First-principles data

r²SCAN+rVV10 gives Sc3BO6 (No. 62) a ΔHf of -3.59 eV atom⁻¹. DFT-HSE06 predicts that Ca4SbPO (No. 107) has a calculated electronic band gap of 1.86 eV. r²SCAN+U gives CaFeO(AsO4) (No. 19) a principal EFG component Vzz at the As site of 5.23 ×10²¹ V/m², an EFG asymmetry parameter η at the As site of 0.95, a magnitude of CQ(As) of 39.3 MHz and a frequency of the uppermost As NQR line of 22.4 MHz. DFT-r2SCAN gives MnInCr4S8 (No. 216) (at 600 K) (remark: metallic, and in good metals electrons carry most of the heat; the lattice part leaves out scattering by electrons, so may be too high) a lattice thermal conductivity (kL) of 4.6 W/m-K, a κ_lat without phonon-isotope scattering of 4.6 W/m-K, a lattice thermal conductivity at a grain size of 100 nm of 2.9 W/m-K, a lattice heat diffusivity of 2.2 mm²/s, a volumetric specific heat at constant volume of 2.12 MJ/(m³ K) and a heat-capacity-weighted anharmonic linewidth (% of frequency) of 1.8. r²SCAN+rVV10 with HSE06 band edges predicts that F-43m AlP(110) on P-4m2 AlInP2(112) [zincblende (110)] has a valence band offset ΔEv (positive if lower in the substrate) of -0.54 eV and a conduction band offset ΔEc (positive if lower in the substrate) of -0.46 eV. DFT-PBEsol gives Dy2MgS4 (Cmc21) (remark: 4f moments left out) a magnetic moment per atom of 0.00 μB per atom. r²SCAN+rVV10 predicts that amorphous Si61Ca39 oxide (remark: a learned potential made the glass) has a high-frequency dielectric constant of 2.58 and a static dielectric constant ε0 of 7.99. DFT-r2SCAN predicts that CaCuO2 (P21/m) has a mean-field transition temperature TMF of 303 K and a Curie–Weiss θ of -245 K. vdW-DF3-opt1 gives the (001) surface of V3Ru (Cmcm) (6.3 Å film) a WF of 4.88 eV. DFT-r2SCAN gives γ-bismuth triborate a principal EFG component Vzz at the Bi site of -35.9 ×10²¹ V/m², an EFG asymmetry parameter η at the Bi site of 0.44, a magnitude of CQ(Bi) of 367 MHz and a frequency of the uppermost Bi NQR line of 60.2 MHz. r²SCAN+rVV10 gives the rhenium(0001)/diniobium carbide (0001) (anti-CdI2 structure) interface an interfacial work of separation of 5.50 J m⁻², a min(W_sep, 2γ_metal) of 5.50 J m⁻², a Young contact angle θY of 44.5 deg and an interfacial spacing d of 2.37 Å. r²SCAN+U gives MgFe2PdO6 (No. 146) (at 300 K) an intragranular κ_lat along the a axis (grain size 100 nm) of 7.1 W/m-K, a lattice thermal conductivity κL of an individual 100 nm crystallite along the b axis of 7.1 W/m-K and an intragranular κ_lat along the c axis (grain size 100 nm) of 8.3 W/m-K. r²SCAN+U gives CuCdCr4O8 (I-4m2) an ab-plane effective electron mass of 23 m0 and a me* along c of 21 m0. DFT-HSE06 predicts that C15 NbCr2 (-1.6% uniaxial strain along [001]) has a lowest Γ-point phonon frequency excluding acoustic modes (imaginary reported as negative) of 197.7 1/cm. DFT-r2SCAN predicts that ScRhPtAu (No. 47) has a plasma frequency of 4.23 eV, a square root of the mean-square Fermi velocity of 3.80 ×10⁵ m/s, an interconnect figure of merit ρλ of 11.5 ×10⁻¹⁶ Ω m², a lowest Drude plasma frequency of 3.99 eV, a max. plasma freq. of 4.68 eV and a ρλ along the most favorable axis of 9.54 ×10⁻¹⁶ Ω m². DFT-r2SCAN gives Y2Co2In2C (No. 12) a max. atomic-sphere spin moment ms of 1.08 μ_B. r²SCAN+U gives Al2V2O7 (No. 15) (at 600 K) an intragranular κ_lat along the a axis (grain size 100 nm) of 3.0 W/m-K, a lattice thermal conductivity κL of an individual 100 nm crystallite along the b axis of 2.8 W/m-K and an intragranular κ_lat along the c axis (grain size 100 nm) of 2.7 W/m-K. DFT-HSE06 predicts that Zr replacing La in orthorhombic perovskite LaTmO3 (remark: 4f levels left out) has a (+/0) level relative to the valence band maximum of 4.98 eV, a (+/0) level's depth below the conduction band minimum of 1.47 eV, a (2−/3−) level relative to the valence band maximum of 5.77 eV and a (2−/3−) level's depth below the conduction band minimum of 0.68 eV. r²SCAN+rVV10 gives the 2D heterostructure magnesium chloride/WTeS an interlayer binding energy per unit area of 12.1 meV/Å², a vdW gap width of 3.36 Å and an interfacial dipole step ΔV of -0.0999 eV. PET-MAD-S 1.6+D3(BJ) (machine-learned potential) gives Cs2CaH2F2 (I4/mmm) (at 1 GPa) a cell volume per atom of 21.4 Å³ per atom. DFT-r2SCAN gives CdB2SiO6 (No. 148) an electron band mass of 0.57 m0. r²SCAN+rVV10 predicts that Rb2K2BeAs2 (R-3m) has a √⟨u²⟩ per Cartesian component for Rb at 298 K of 0.177 Å, a √⟨u²⟩ per Cartesian component for K at 298 K of 0.194 Å, a √⟨u²⟩ per Cartesian component for Be at 298 K of 0.146 Å and a √⟨u²⟩ per Cartesian component for As at 298 K of 0.166 Å. r²SCAN+rVV10 gives BaSrMgTe3 (Pnma) an average phonon frequency of the Ba atoms of 80 1/cm, an average phonon frequency of the Sr atoms of 92 1/cm, an average phonon frequency of the Mg atoms of 229 1/cm and an average phonon frequency of the Te atoms of 88 1/cm. HSE06+D3(BJ) predicts that TiPtS3Te (No. 156) has a compression modulus of 50 GPa.